Compound; Symmetry; Case; Method; Remark; Result
Au3InSnBi; R3, #146; -; MACE-MPA-0 (machine-learned potential); -; lowest q = 0 optical phonon frequency ν_opt (minus sign if imaginary) 25.66 1/cm
TiAgCo4; F-43m, #216; -; r2SCAN; doubtful; lowest q = 0 optical phonon frequency ν_opt (minus sign if imaginary) 134.3 1/cm
rock-salt TiN; Fm-3m, #225; ε_biax = +2% in the (111) plane, all other strains zero; PET-MAD-S 1.6 (machine-learned potential); -; lowest q = 0 optical phonon frequency ν_opt (minus sign if imaginary) 494.9 1/cm
AgAuAl2O4; C2, #5; -; MACE-MPA-0+D3(BJ) (machine-learned potential); -; lowest q = 0 optical phonon frequency ν_opt (minus sign if imaginary) 63.60 1/cm
K2SrOsO6; Fm-3m, #225; -; r²SCAN+D3(BJ); -; "lowest q = 0 optical phonon frequency ν_opt (minus sign if imaginary) -65.01 1/cm; optical anisotropy Δn (ne − no) 0.000"
TiGe2; I4/mmm, #139; -; HSE06; -; lowest q = 0 optical phonon frequency ν_opt (minus sign if imaginary) 121.5 1/cm
SrIn2Se4; I422; -; r2SCAN; -; "lowest q = 0 optical phonon frequency ν_opt (minus sign if imaginary) 44.11 1/cm; mean clamped-ion dielectric constant 6.016; orientationally averaged refractive index in the long-wavelength limit 2.453; optical anisotropy Δn (ne − no) 0.351"
AgNCO; Cmcm, #63; +2% (100) biaxial strain; LDA; doubtful: it relaxed to a cell whose proportions differ from the given one's by over 8%; lowest q = 0 optical phonon frequency ν_opt (minus sign if imaginary) 23.54 1/cm